Simulation summary

When V2OF7 [Pc] is calculated with r²SCAN+U+rVV10, the N_V (300 K) is 1.7e+21 cm⁻³, the spacing between the uppermost valence band and the next one of like spin is 0.00 eV and the absolute energy difference between the majority- and minority-spin VBMs is 2.14 eV.
When K2LaPuS4 [P2/m] is calculated with r²SCAN+rVV10, the N_V (300 K) is 2e+20 cm⁻³, the spacing between the uppermost valence band and the next one of like spin is 0.00 eV and the absolute energy difference between the majority- and minority-spin VBMs is 1.60 eV.
When SrCrF4 [I4/mcm] is calculated with r²SCAN+U, the N_V (300 K) is 1.7e+21 cm⁻³ and the spacing between the uppermost valence band and the next one of like spin is 0.00 eV.
When Fe9O10 [P-1] is calculated with r²SCAN+U, the N_V (300 K) is 9.2e+20 cm⁻³, the spacing between the uppermost valence band and the next one of like spin is 0.02 eV and the absolute energy difference between the majority- and minority-spin VBMs is 0.09 eV.
We ran r2SCAN on K4CePu3O12 [P-1] and found that its N_V (300 K) is 1.1e+20 cm⁻³, its spacing between the uppermost valence band and the next one of like spin is 0.15 eV and its absolute energy difference between the majority- and minority-spin VBMs is 0.20 eV.
We ran r²SCAN+U on ε-iron(III) oxide and found that its N_V (300 K) is 1.9e+20 cm⁻³, its spacing between the uppermost valence band and the next one of like spin is 0.00 eV and its absolute energy difference between the majority- and minority-spin VBMs is 0.07 eV.
We ran r²SCAN+U on K4MnF6 [R-3c] and found that its N_V (300 K) is 1.9e+21 cm⁻³, its spacing between the uppermost valence band and the next one of like spin is 0.00 eV and its absolute energy difference between the majority- and minority-spin VBMs is 2.97 eV.
We ran r2SCAN on CaCu3Sn4O12 [Im-3] and found that its N_V (300 K) is 5.2e+20 cm⁻³, its spacing between the uppermost valence band and the next one of like spin is 0.00 eV and its absolute energy difference between the majority- and minority-spin VBMs is 0.50 eV.
We ran r²SCAN+U on CsSn2VF8 [P-1] and found that its N_V (300 K) is 5.7e+20 cm⁻³, its spacing between the uppermost valence band and the next one of like spin is 0.01 eV and its absolute energy difference between the majority- and minority-spin VBMs is 0.81 eV.
We ran r²SCAN+U on YCrW2O8 [P2/c] and found that its N_V (300 K) is 1.7e+20 cm⁻³, its spacing between the uppermost valence band and the next one of like spin is 0.12 eV and its absolute energy difference between the majority- and minority-spin VBMs is 2.31 eV.
We ran r²SCAN+rVV10 on CsMnPuS3 [Cmcm] and found that its N_V (300 K) is 5.8e+19 cm⁻³, its spacing between the uppermost valence band and the next one of like spin is 0.00 eV and its absolute energy difference between the majority- and minority-spin VBMs is 0.72 eV.
We ran r²SCAN+U on Mg30CoVO32 [P4/mmm] and found that its N_V (300 K) is 1e+21 cm⁻³, its spacing between the uppermost valence band and the next one of like spin is 0.00 eV and its absolute energy difference between the majority- and minority-spin VBMs is 2.25 eV.